Calculated properties

Compound  Functional  Result
PbI2 on GeBi2Te4  r²SCAN+rVV10  areal binding energy 10.6 meV/Å²; interlayer spacing 3.76 Å; interfacial dipole shift -0.0564 eV
vertical tungsten sulfoselenide/molybdenum disulfide heterostructure of monolayers  r²SCAN+rVV10  areal binding energy 17.70 meV/Å²; interlayer spacing 3.389 Å; interfacial dipole shift -0.018 eV
vertical ZrSSe/platinum diselenide heterostructure of monolayers  r²SCAN+rVV10  areal binding energy 14.65 meV/Å²; interlayer spacing 3.391 Å; interfacial dipole shift 0.077 eV
vertical tellurium dioxide/hafnium nitride bromide heterostructure of monolayers  r²SCAN+rVV10  areal binding energy 14.46 meV/Å²; interlayer spacing 3.156 Å; interfacial dipole shift 0.028 eV
vertical zirconium disulfide/tungsten disulfide heterostructure of monolayers  r²SCAN+rVV10  areal binding energy 15.7 meV/Å²; interlayer spacing 3.38 Å; interfacial dipole shift 0.0295 eV
WSi2N4 on HfSe3  r²SCAN+rVV10  areal binding energy 18.5 meV/Å²; interlayer spacing 3.42 Å; interfacial dipole shift -0.0858 eV
vertical HfSSe/MoTeS heterostructure of monolayers  r²SCAN+rVV10  areal binding energy 15.7 meV/Å²; interlayer spacing 3.37 Å; interfacial dipole shift -0.0258 eV
HfNI on GaS  r²SCAN+rVV10  areal binding energy 14.05 meV/Å²; interlayer spacing 3.689 Å; interfacial dipole shift -0.008 eV
vertical zirconium disulfide/hafnium nitride bromide heterostructure of monolayers  r²SCAN+rVV10  areal binding energy 13.7 meV/Å²; interlayer spacing 3.41 Å; interfacial dipole shift 0.0896 eV
vertical PbFI/tungsten ditelluride heterostructure of monolayers  r²SCAN+rVV10  areal binding energy 12.83 meV/Å²; interlayer spacing 3.876 Å
vertical In2Se3-tet/MgAl2Se4 heterostructure of monolayers  r²SCAN+rVV10  areal binding energy 11.54 meV/Å²; interlayer spacing 3.567 Å; interfacial dipole shift 0.039 eV
SnSe on MoS2  r²SCAN+rVV10  areal binding energy 20.85 meV/Å²; interlayer spacing 3.282 Å; interfacial dipole shift -0.179 eV
vertical arsenene/MgAl2Se4 heterostructure of monolayers  r²SCAN+rVV10  areal binding energy 11.0 meV/Å²; interlayer spacing 3.89 Å; interfacial dipole shift 0.0660 eV
MoS2 on GaS  r²SCAN+rVV10  areal binding energy 14.99 meV/Å²; interlayer spacing 3.473 Å; interfacial dipole shift 0.058 eV
vertical platinum diselenide/molybdenum disulfide heterostructure of monolayers  r²SCAN+rVV10  areal binding energy 16.0 meV/Å²; interlayer spacing 3.45 Å; interfacial dipole shift -0.0319 eV
PbO on MoTe2  r²SCAN+rVV10  areal binding energy 13.3 meV/Å²; interlayer spacing 3.84 Å; interfacial dipole shift -0.134 eV